Formula  Symmetry  System  expt.  Functional  Remark  Result
MgLaGa₂Al  I4̄m2  -  -  r2SCAN meta-GGA  -  density of states within about 0.4 eV of the Fermi level 0.410 states/eV per atom
CoNiZnGe(110)  F4̄3m  4.0 Å slab  -  BEEF-vdW  doubtful: it includes the strain energy of another functional's geometry  surface energy 1.16 J/m2
CuPt-ordered InGaP2  R3m  -  band gap 1.85 eV (CuPt-ordered, 298 K, ordered alloy, smallest gap observed)  HSE06 hybrid DFT  -  calculated least direct gap 1.49 eV; calculated band gap with spin-orbit coupling 1.46 eV
bixbyite In₂O₃  -  complex formed by H at an interstitial site and a C-on-O substitution (Hᵢ–C_O)  -  r2SCAN meta-GGA  the host may rearrange around C_O–H_i(+5); C_O–H_i(+5) may not be converged; the host may rearrange around C_O(+4)  binding energy (positive if they attract) (C_O(+4) + H_i(+1) → C_O–H_i(+5)) -1.07 eV